Compound & Symmetry & Case & Method & Remark & Result \\
\hline
tetragonal Be2SnSiP4 & I-4, no. 82 & - & DFT-r2SCAN & - & lattice thermal conductivity in its best direction at 300 K by the Boltzmann equation in r2SCAN 46.27 W/(m K) \\
cubic Pb2Y2O7 & Fd-3m, no. 227 & - & DFT-r2SCAN & - & lattice thermal conductivity in its best direction at 300 K by the Boltzmann equation in r2SCAN 4.62 W/(m K) \\
Cu2CdSiS4 & Pmn21 & - & DFT-r2SCAN & - & lattice thermal conductivity in its best direction at 300 K by the Boltzmann equation in r2SCAN 4.25 W/(m K) \\
SrHg2F8 & I-4 & temperature: 300 & DFT-r2SCAN & without scattering by spins & lattice thermal conductivity in its best direction at 300 K by the Boltzmann equation in r2SCAN 0.62 W/(m K); mean lattice thermal conductivity with one isotope of each element at 300 K by the Boltzmann equation in r2SCAN 0.58 W/(m K); lattice thermal conductivity along a at 300 K by the Boltzmann equation in r2SCAN 0.62 W/(m K); lattice thermal conductivity along b at 300 K by the Boltzmann equation in r2SCAN 0.62 W/(m K); lattice thermal conductivity along c at 300 K by the Boltzmann equation in r2SCAN 0.49 W/(m K) \\
rhombohedral ScSiTe3 & R-3, no. 148 & temperature: 300 & r²SCAN+rVV10 & - & lattice thermal conductivity in its best direction at 300 K by the Boltzmann equation in r2SCAN 6.52 W/(m K); mean lattice thermal conductivity with one isotope of each element at 300 K by the Boltzmann equation in r2SCAN 4.84 W/(m K); share of the heat-carrying phonons' scattering that is by four-phonon collisions at 300 K by the Boltzmann equation in r2SCAN 5.5 %; free path beyond which half of the heat is carried at 300 K by the Boltzmann equation in r2SCAN 62.2 nm; lattice thermal conductivity along a at 300 K by the Boltzmann equation in r2SCAN 6.52 W/(m K); lattice thermal conductivity along b at 300 K by the Boltzmann equation in r2SCAN 6.52 W/(m K) \\
tetragonal CdGa2SnAs4 & I-42m, no. 121 & - & r²SCAN+rVV10 & - & lattice thermal conductivity in its best direction at 300 K by the Boltzmann equation in r2SCAN 12.26 W/(m K) \\
orthorhombic Hf3MoN6 & Cmc2_1, no. 36 & - & DFT-r2SCAN & - & lattice thermal conductivity in its best direction at 300 K by the Boltzmann equation in r2SCAN 7.33 W/(m K) \\
4H-GaN & P63mc & - & DFT-r2SCAN & - & lattice thermal conductivity in its best direction at 300 K by the Boltzmann equation in r2SCAN 184.27 W/(m K) \\
triclinic Cu2ZnSiTe2Se2 & P1, no. 1 & temperature: 300 & DFT-r2SCAN & - & lattice thermal conductivity in its best direction at 300 K by the Boltzmann equation in r2SCAN 5.73 W/(m K); mean lattice thermal conductivity with one isotope of each element at 300 K by the Boltzmann equation in r2SCAN 5.57 W/(m K); share of the heat-carrying phonons' scattering that is by four-phonon collisions at 300 K by the Boltzmann equation in r2SCAN 11.2 %; free path beyond which half of the heat is carried at 300 K by the Boltzmann equation in r2SCAN 120.1 nm; lattice thermal conductivity along a at 300 K by the Boltzmann equation in r2SCAN 5.55 W/(m K); lattice thermal conductivity along b at 300 K by the Boltzmann equation in r2SCAN 5.55 W/(m K) \\
Sr3(BO3)P & P63/mmc & - & DFT-r2SCAN & - & lattice thermal conductivity in its best direction at 300 K by the Boltzmann equation in r2SCAN 3.06 W/(m K) \\
tetragonal AsPO5 & P4_12_12, no. 92 & - & DFT-r2SCAN & - & lattice thermal conductivity in its best direction at 300 K by the Boltzmann equation in r2SCAN 15.52 W/(m K) \\
Hf2N2S & Immm & - & DFT-r2SCAN & - & lattice thermal conductivity in its best direction at 300 K by the Boltzmann equation in r2SCAN 20.14 W/(m K) \\
trigonal NaLa2Ga3GeAs4O2 & P3m1, no. 156 & temperature: 300 & DFT-r2SCAN & without scattering by electrons & lattice thermal conductivity in its best direction at 300 K by the Boltzmann equation in r2SCAN 7.37 W/(m K); mean lattice thermal conductivity with one isotope of each element at 300 K by the Boltzmann equation in r2SCAN 5.21 W/(m K); lattice thermal conductivity along a at 300 K by the Boltzmann equation in r2SCAN 7.37 W/(m K); lattice thermal conductivity along b at 300 K by the Boltzmann equation in r2SCAN 7.37 W/(m K); lattice thermal conductivity along c at 300 K by the Boltzmann equation in r2SCAN 0.76 W/(m K) \\
cubic La3Cu3Bi4 & I-43d, no. 220 & - & DFT-r2SCAN & - & lattice thermal conductivity in its best direction at 300 K by the Boltzmann equation in r2SCAN 2.36 W/(m K) \\
monoclinic Cu2CdGeTe2S2 & C2, no. 5 & - & r²SCAN+rVV10 & - & lattice thermal conductivity in its best direction at 300 K by the Boltzmann equation in r2SCAN 4.25 W/(m K) \\
fluorcaphite (SrCa4(PO4)3F) & - & - & DFT-r2SCAN & - & lattice thermal conductivity in its best direction at 300 K by the Boltzmann equation in r2SCAN 1.66 W/(m K) \\